{"formula": "CaAl2Si2O8", "sg": "P-3", "xc": "rigid-ion Morse (force field)", "lowest optical phonon at the zone centre (negative if imaginary) [cm⁻¹]": 133.7}
{"formula": "Ca2PdWO6", "sg": "P21/c", "xc": "DFT-HSE06", "theoretical least direct gap [eV]": 2.54}
{"formula": "YCu3S3", "sg": "R-3", "case": "at 300 K", "xc": "DFT-r2SCAN", "frequency below which heat is carried (50%) [cm-1]": 42, "frequency below which heat is carried (90%) [cm-1]": 79}
{"formula": "CmAt2", "sg": "R3m", "xc": "DFT-HSE06", "theoretical least direct gap [eV]": 1.60, "theoretical band gap with spin-orbit coupling [eV]": 0.63}
{"formula": "α-CdSO4", "xc": "DFT-r2SCAN", "rms displacement at 298 K (O, a) [Å]": 0.121, "rms displacement at 298 K (O, b) [Å]": 0.121, "rms displacement at 298 K (O, c) [Å]": 0.121}
{"formula": "InSbSe4", "sg": "P2/m", "xc": "HSE06+SOC", "undoped conductivity over relaxation time (best conducting, 300 K) [×10¹⁸ per Ω m s]": 0.35, "undoped conductivity over relaxation time (best conducting, 600 K) [×10¹⁸ per Ω m s]": 2.5, "undoped conductivity over relaxation time (best conducting, 900 K) [×10¹⁸ per Ω m s]": 5.6, "undoped conductivity over relaxation time (second, 300 K) [×10¹⁸ per Ω m s]": 0.25, "undoped conductivity over relaxation time (second, 600 K) [×10¹⁸ per Ω m s]": 2.0, "undoped conductivity over relaxation time (second, 900 K) [×10¹⁸ per Ω m s]": 5.6}
{"formula": "Y6CuTe2", "sg": "P-62m", "xc": "r²SCAN+rVV10", "net moment [μB per atom]": 0.1}
{"formula": "Nb2CuZn2Al", "sg": "Cmcm", "xc": "DFT-r2SCAN", "mean energy of a set of vacancies [eV]": 2.37}